tetragonal Tl2CdPbS4 (space group I-42m, #121) / SevenNet-0 (machine-learned potential) / conventional cell volume: 426.3 Å³ / number of atoms in the cell: 16
monoclinic P2BrCl7 (space group P21, #4) / r2SCAN+D4 / conventional cell volume: 573.4 Å³ / number of formula units Z: 2
trigonal Ba3As2S8 (space group P-3m1, #164) / r²SCAN / conventional cell volume (Z = 1): 351.6 Å³
monoclinic magnesium cobaltite (MgCo2O4) (space group P2/m, #10) / r²SCAN / conventional cell volume (Z = 1): 64.75 Å³
orthorhombic Al2Ga2P3As (space group Fmm2, #42) / LDA / conventional cell volume: 652.1 Å³ / number of formula units Z: 4
orthorhombic AgInSnO4 (space group Pmc21, #26) / GGA-PBEsol / conventional cell volume (14 atoms): 181.8 Å³
cubic barium fluoride (space group Fm-3m, #225) / GGA-PBEsol / conventional cell volume: 231.2 Å³ / number of atoms in the cell: 12
monoclinic Na3InV2O8 (space group C2/m, #12) / r²SCAN / conventional cell volume (28 atoms): 370.2 Å³ / volume per atom: 13.22 Å³
monoclinic Ga2AlP3 (space group Cm, #8) / PET-OMat-S (machine-learned potential) / conventional cell volume: 500.9 Å³ / number of formula units Z: 4 / volume per atom: 20.87 Å³
monoclinic IrI2Br (space group C2/m, #12) / r2SCAN+rVV10 / conventional cell volume: 494.2 Å³ / number of formula units Z: 4 / volume per atom: 30.89 Å³
monoclinic antimony trisulfide (Sb2S3) (space group C2/m, #12) / PBE+D4 / conventional cell volume: 475.6 Å³ / number of atoms in the cell: 20 / volume per atom: 23.78 Å³
rhombohedral GaBN2 (space group R3m, #160) / PET-OMAD-S (machine-learned potential) / conventional cell volume (hexagonal axes, Z = 3): 102.8 Å³ / volume per atom: 8.568 Å³
NaBaO (space group P4/nmm) / r²SCAN / conventional cell volume: 149.4 Å³ / number of formula units Z: 2
hexagonal Ni6AlSn2 (space group P-62m, #189) / GGA-PBE / conventional cell volume: 122.4 Å³ / number of atoms in the cell: 9
BaIrTe3 (space group P21/c) / r²SCAN / conventional cell volume (Z = 4): 680.6 Å³
Pb2CdSe3 (space group Immm) / vdW-DF-C09 / conventional cell volume: 322.9 Å³ / number of formula units Z: 2